Computed values

Crystal	Space group	Functional	Remark	Result
Al$_3$La$_2$Pd$_4$Si	P-4m2, #115	DFT-r2SCAN	-	unit-cell volume (Z = 1) 193.7 Å³
CoIr$_7$Ru$_4$	C2, #5	DFT-r2SCAN	-	volume of the unit cell (Z = 2) 328.0 Å³; volume per atom 13.66 Å³
PtPd5As	P4/mmm	MACE-MPA-0 (machine-learned potential)	-	conventional cell volume 112.3 Å³; number of formula units Z 1
ordered Ga$_{0.4}$Sc$_{0.6}$N	I4/mmm, #139	OFR2	-	unit cell volume (20 atoms) 213.5 Å³
Al$_3$CuRh$_2$	P2/m, #10	DFT-r2SCAN	-	unit cell volume (6 atoms) 79.11 Å³; volume per atom 13.19 Å³
wurtzite BeS	P63mc	DFT-r2SCAN	-	cell volume V (Z = 2) 57.82 Å³
Al$_5$CoNbRu$_5$	I-4m2, #119	DFT-r2SCAN	-	cell volume (Z = 2) 322.1 Å³
CuAu-ordered CuAlSe2	P-4m2	r2SCAN+rVV10	-	cell volume V 85.32 Å³; number of atoms in the cell 4
Cs2CaPu3O12	P-1	DFT-r2SCAN	-	unit-cell volume (18 atoms) 337.3 Å³
InSnSr	P6$_3$mc, #186	DFT-HSE06	-	unit cell volume (Z = 2) 181.5 Å³
GeSi$_3$	P2/m, #10	Tersoff (force field)	-	unit-cell volume 165.1 Å³; number of formula units Z 2
CN$_3$Ta$_3$Ti	P4mm, #99	PET-OMAD-S (machine-learned potential)	-	unit cell volume (8 atoms) 82.79 Å³
MoTi	R-3m, #166	optB88-vdW	-	unit-cell volume (hexagonal axes, Z = 3) 97.29 Å³
GeMgTa	P4/nmm, #129	PET-OMAD-S (machine-learned potential)	-	conventional cell volume 109.9 Å³; number of atoms in the cell 6
Co$_3$Ru$_3$Ta$_2$	Pmmm, #47	DFT-r2SCAN	-	conventional cell volume (Z = 1) 107.8 Å³
C$_5$Mo$_6$	C2/m, #12	LAK	-	unit cell volume (Z = 2) 257.1 Å³
SeSiTh	I4/mmm, #139	DFT-HSE06	-	cell volume (Z = 4) 279.8 Å³
BiMn2O5	Pbam	revPBE+D3	D3 may have made this false	unit-cell volume (Z = 4) 371.2 Å³
AlIn$_2$P$_3$	P3m1, #156	PET-OMat-S (machine-learned potential)	-	unit cell volume 146.7 Å³; number of formula units Z 1
Al$_2$CS	I-42d, #122	DFT-r2SCAN	-	conventional cell volume 243.4 Å³; number of formula units Z 4; volume per atom 15.21 Å³
LuCo3	R-3m	r2SCAN+D4	-	conventional cell volume (hexagonal axes) 500.0 Å³; number of formula units Z 9
calcium dialuminate	C2/c, #15	DFT-r2SCAN	-	conventional cell volume 596.2 Å³; number of atoms in the cell 48
MgSnZn	F-43m, #216	DFT-r2SCAN	-	volume of the unit cell (12 atoms) 259.3 Å³
Au$_3$Mg	I4/mmm, #139	DFT-PBEsol	-	conventional cell volume (8 atoms) 135.2 Å³